According to PBE, FePtNi6 in Fm-3m has a volume of the conventional unit cell of 374.8 Å³, a number of formula units Z of 4 and a volume per atom of 11.71 Å³.
At the r²SCAN+D3(BJ) level, Bi₆SeS₅Te₃ in Cm shows a volume of the conventional unit cell of 876.9 Å³, a number of atoms in the cell of 30 and a volume per atom of 29.23 Å³.
According to SevenNet-l3i5 (machine-learned potential), strontium zirconium oxide (Sr₃Zr₂O₇) in I4/mmm has a volume of the conventional unit cell of 371.2 Å³ and a number of atoms in the cell of 24.
According to r²SCAN, hafnium niobium carbide (HfNbC₂) in P4/mmm has a volume of the conventional unit cell (4 atoms) of 47.27 Å³ and a volume per atom of 11.82 Å³.